First-principles data

* As₂BGa (P3m1): PET-OMAD-S+D3(BJ) (machine-learned potential) unit cell volume 69.61 Å³, number of formula units Z 1, volume per atom 17.40 Å³
* θ-Al₂O₃: r²SCAN unit cell volume 187.3 Å³, number of formula units Z 4
* Ir₄P₄Y₃ (Immm): r²SCAN unit cell volume (22 atoms) 378.8 Å³, volume per atom 17.22 Å³
* brannerite-type MgO₆V₂: r²SCAN+rVV10 unit cell volume 196.0 Å³, number of atoms in the cell 18
* PtS₂ (P6₃mc): LDA unit cell volume (6 atoms) 108.0 Å³
* Ag₂V₃ (I4/mmm): r²SCAN unit cell volume (10 atoms) 148.8 Å³, volume per atom 14.88 Å³
* Mg₆S₅Se (P3̄m1): r²SCAN unit cell volume (Z = 1) 216.9 Å³
* Ge₂HgNpO₈ (C2/m): r²SCAN unit cell volume 401.0 Å³, number of formula units Z 2
* Hf2Ni3Si4 (Cmce): r²SCAN unit cell volume (Z = 4) 477.4 Å³
* GaNO₂Sr (P4/mmm): GGA-PBE unit cell volume 63.45 Å³, number of atoms in the cell 5, volume per atom 12.69 Å³
* Zr2CH2 (P-3m1): GGA-PBE unit cell volume 53.70 Å³, number of atoms in the cell 5
* SSiZr (P4/nmm): SCAN unit cell volume (6 atoms) 102.3 Å³
* rhombohedral NiS: revTPSS unit cell volume (hexagonal axes) 241.4 Å³, number of formula units Z 9
* Br₃H₄NSn (R3): GGA-PBEsol unit cell volume (hexagonal axes, 27 atoms) 572.6 Å³
* Ge₃Hf₂N₈Si (C2): PET-MAD-S 1.6+D3(BJ) (machine-learned potential) unit cell volume 315.4 Å³, number of formula units Z 2
* B20 RuSi: LDA unit cell volume (Z = 4) 102.1 Å³, volume per atom 12.77 Å³